DFT results

| Formula | Space group | Method | Result |
|---|---|---|---|
| Sr$_2$Pt$_4$In$_3$Sb | P$\bar{4}$m2, No. 115 | r²SCAN | Sr 4d contribution to N(E$_F$) in states per eV per Sr atom 0.27; Pt 5d contribution to N(E$_F$) in states per eV per Pt atom 0.21; In 5s contribution to N(E$_F$) in states per eV per In atom 0.080; In 5p contribution to N(E$_F$) in states per eV per In atom 0.36; Sb 5s contribution to N(E$_F$) in states per eV per Sb atom 0.039; Sb 5p contribution to N(E$_F$) in states per eV per Sb atom 0.27 |
| TiAl3-type TaGa$_3$ | - | r²SCAN | Ta 5d contribution to N(E$_F$) in states per eV per Ta atom 0.49; Ga 4s contribution to N(E$_F$) in states per eV per Ga atom 0.009; Ga 4p contribution to N(E$_F$) in states per eV per Ga atom 0.035 |
| Y2Ga4Al3 | Cmce | r²SCAN | Y 4d contribution to N(E$_F$) in states per eV per Y atom 0.44; Ga 4s contribution to N(E$_F$) in states per eV per Ga atom 0.061; Ga 4p contribution to N(E$_F$) in states per eV per Ga atom 0.27; Al 3p contribution to N(E$_F$) in states per eV per Al atom 0.13 |
| Cr2TiSe6 | C2/m | r2SCAN+rVV10 | Cr 3d contribution to N(E$_F$) in states per eV per Cr atom 0.51; Ti 3d contribution to N(E$_F$) in states per eV per Ti atom 0.23; Se 4p contribution to N(E$_F$) in states per eV per Se atom 0.42 |
| ErCr$_4$Al$_8$ | I4/mmm, No. 139 | r²SCAN | Er 5d contribution to N(E$_F$) in states per eV per Er atom 0.42; Cr 3d contribution to N(E$_F$) in states per eV per Cr atom 0.42; Al 3p contribution to N(E$_F$) in states per eV per Al atom 0.14 |
| Nb$_6$PdSn | Cmmm, No. 65 | r²SCAN | Nb 4d contribution to N(E$_F$) in states per eV per Nb atom 0.91; Pd 4d contribution to N(E$_F$) in states per eV per Pd atom 0.51; Sn 5s contribution to N(E$_F$) in states per eV per Sn atom 0.025; Sn 5p contribution to N(E$_F$) in states per eV per Sn atom 0.19 |
| Y$_2$RhPt | Pmc2$_1$, No. 26 | r²SCAN | Y 4d contribution to N(E$_F$) in states per eV per Y atom 0.53; Rh 4d contribution to N(E$_F$) in states per eV per Rh atom 0.25; Pt 5d contribution to N(E$_F$) in states per eV per Pt atom 0.11 |
| Y$_4$ZrAg$_5$ | P4/mmm, No. 123 | r²SCAN | Y 4d contribution to N(E$_F$) in states per eV per Y atom 0.74; Zr 4d contribution to N(E$_F$) in states per eV per Zr atom 0.93; Ag 4d contribution to N(E$_F$) in states per eV per Ag atom 0.054 |
| Hf2AuIn | P4/mmm | r²SCAN | Hf 5d contribution to N(E$_F$) in states per eV per Hf atom 1.01; Au 5d contribution to N(E$_F$) in states per eV per Au atom 0.13; In 5s contribution to N(E$_F$) in states per eV per In atom 0.015; In 5p contribution to N(E$_F$) in states per eV per In atom 0.18 |
| Sc$_2$Pt$_4$InAl | P$\bar{3}$m1, No. 164 | r²SCAN | Sc 3d contribution to N(E$_F$) in states per eV per Sc atom 0.73; Pt 5d contribution to N(E$_F$) in states per eV per Pt atom 0.22; In 5s contribution to N(E$_F$) in states per eV per In atom 0.042; In 5p contribution to N(E$_F$) in states per eV per In atom 0.81; Al 3p contribution to N(E$_F$) in states per eV per Al atom 0.77 |
| Ti$_3$Ni$_7$ | P$\bar{1}$, No. 2 | r²SCAN | Ti 3d contribution to N(E$_F$) in states per eV per Ti atom 0.89; Ni 3d contribution to N(E$_F$) in states per eV per Ni atom 0.47 |
| Zr$_2$SnP | R3m, No. 160 | r²SCAN | Zr 4d contribution to N(E$_F$) in states per eV per Zr atom 0.70; Sn 5s contribution to N(E$_F$) in states per eV per Sn atom 0.009; Sn 5p contribution to N(E$_F$) in states per eV per Sn atom 0.31; P 3p contribution to N(E$_F$) in states per eV per P atom 0.041 |
| Cr$_2$ZnC | P6$_3$/mmc, No. 194 | r²SCAN | Cr 3d contribution to N(E$_F$) in states per eV per Cr atom 0.87; Zn 3d contribution to N(E$_F$) in states per eV per Zn atom 0.011; C 2p contribution to N(E$_F$) in states per eV per C atom 0.12 |
| MgTi3Zn6 | P21/m | r²SCAN | Ti 3d contribution to N(E$_F$) in states per eV per Ti atom 0.80; Zn 3d contribution to N(E$_F$) in states per eV per Zn atom 0.009 |
| Hf$_3$NiP$_2$ | Pnma, No. 62 | r²SCAN | Hf 5d contribution to N(E$_F$) in states per eV per Hf atom 0.61; Ni 3d contribution to N(E$_F$) in states per eV per Ni atom 0.40; P 3p contribution to N(E$_F$) in states per eV per P atom 0.079 |
| Sr$_2$ScS$_3$ | P$\bar{3}$m1, No. 164 | r²SCAN | Sr 4d contribution to N(E$_F$) in states per eV per Sr atom 0.20; Sc 3d contribution to N(E$_F$) in states per eV per Sc atom 1.28; S 3p contribution to N(E$_F$) in states per eV per S atom 0.035 |
| La$_3$In$_2$Al$_2$ | C2/m, No. 12 | r²SCAN | La 5d contribution to N(E$_F$) in states per eV per La atom 1.01; La 4f contribution to N(E$_F$) in states per eV per La atom 0.065; In 5s contribution to N(E$_F$) in states per eV per In atom 0.018; In 5p contribution to N(E$_F$) in states per eV per In atom 0.43; Al 3p contribution to N(E$_F$) in states per eV per Al atom 0.27 |
| VFeCoZn | F$\bar{4}$3m, No. 216 | r²SCAN | V 3d contribution to N(E$_F$) in states per eV per V atom 0.33; Fe 3d contribution to N(E$_F$) in states per eV per Fe atom 0.62; Co 3d contribution to N(E$_F$) in states per eV per Co atom 0.39; Zn 3d contribution to N(E$_F$) in states per eV per Zn atom 0.017 |
| HfAu2 | I4/mmm | r²SCAN | Hf 5d contribution to N(E$_F$) in states per eV per Hf atom 0.77; Au 5d contribution to N(E$_F$) in states per eV per Au atom 0.076 |
| Cs2Ce2CrSe6 | C2/m | r2SCAN+rVV10 | Ce 5d contribution to N(E$_F$) in states per eV per Ce atom 0.007; Ce 4f contribution to N(E$_F$) in states per eV per Ce atom 5.27; Cr 3d contribution to N(E$_F$) in states per eV per Cr atom 0.002; Se 4p contribution to N(E$_F$) in states per eV per Se atom 0.003 |
| NbPt$_4$Be$_3$ | P4/mmm, No. 123 | r²SCAN | Nb 4d contribution to N(E$_F$) in states per eV per Nb atom 0.85; Pt 5d contribution to N(E$_F$) in states per eV per Pt atom 0.21 |
| Ca$_6$MgZn$_2$ | Immm, No. 71 | r²SCAN | Ca 3d contribution to N(E$_F$) in states per eV per Ca atom 0.85; Zn 3d contribution to N(E$_F$) in states per eV per Zn atom 0.005 |
| BiSc6S4 | Cmcm | r²SCAN | Bi 6s contribution to N(E$_F$) in states per eV per Bi atom 0.006; Bi 6p contribution to N(E$_F$) in states per eV per Bi atom 0.069; Sc 3d contribution to N(E$_F$) in states per eV per Sc atom 0.82; S 3p contribution to N(E$_F$) in states per eV per S atom 0.049 |
| Y$_2$RhGa$_8$ | P4/mmm, No. 123 | r²SCAN | Y 4d contribution to N(E$_F$) in states per eV per Y atom 0.39; Rh 4d contribution to N(E$_F$) in states per eV per Rh atom 0.33; Ga 4s contribution to N(E$_F$) in states per eV per Ga atom 0.080; Ga 4p contribution to N(E$_F$) in states per eV per Ga atom 0.23 |